r²SCAN predicts that Ba$_{3}$Ga$_{2}$ (#176) has a mean Bader basin volume V$_{Bader}$ of Ba of 36.0 Å^3 and a mean Bader basin volume V$_{Bader}$ of Ga of 45.2 Å^3.
r²SCAN gives TmAlSi (#63) a bulk modulus K of 99 GPa.
r²SCAN predicts that Cs$_{2}$Tl$_{4}$O$_{7}$ (#162) has a main component V$_{zz}$ of the EFG tensor at Cs of -9.89 ×10²¹ V/m², an asymmetry parameter η of the Cs EFG tensor of 0.00, a magnitude of the Cs quadrupole coupling constant of 0.820 MHz and a highest zero-field quadrupole resonance frequency of the Cs nuclei of 0.176 MHz.
r2SCAN+SOC predicts that p-type carriers in AlB2-type HfB$_{2}$ (remark: The undoped crystal's own electrons and holes change the coefficient by 10 μV/K or more up to 10²¹ per cm³ at 300 K, up to 10²¹ at 600 K and up to 10²¹ at 900 K, and the second set's often at heavier doping and lower temperature too. Those values, of which some even have their sign reversed, hang on the overlap, and on giving electrons and holes the same relaxation time. r2SCAN can close a real gap. HSE06 gives these bands no gap) has a thermopower at 600 K for a doping level of 1e+18 cm⁻³ of -22 μV K⁻¹, a thermopower at 600 K for a doping level of 1e+19 cm⁻³ of -22 μV K⁻¹, a thermopower at 600 K for a doping level of 1e+20 cm⁻³ of -22 μV K⁻¹ and a thermopower at 600 K for a doping level of 1e+21 cm⁻³ of -27 μV K⁻¹.
r2SCAN+rVV10 gives FeTaSe$_{3}$ (#36) a magnitude of the Fe spin magnetic moment with spin-orbit coupling of 2.80 μ_B.
PBEsol+DMFT predicts that the (001) surface plane of YFeAl$_{4}$ (#51) (13.3 Å film) has a max. long-lived d moment (PM state) of 0.564 μ_B, a largest instantaneous d-shell magnetic moment of 1.762 μ_B and a quasiparticle mass enhancement of 1.271.
r²SCAN predicts that MgGaN (#129) has a G of 77.6 GPa, a Young's modulus of 190 GPa, a ν of 0.23, a ρ of 4.78 g/cc, a modulus of hydrostatic compression of 113 GPa and an A$_{U}$ of 0.83.
HSE gives AgSnSeF (P4/nmm) a calculated direct gap E$_{g}$^dir of 1.99 eV, a calculated SOC-corrected band gap of 1.62 eV and a calculated min. direct gap (incl. SOC) of 1.96 eV.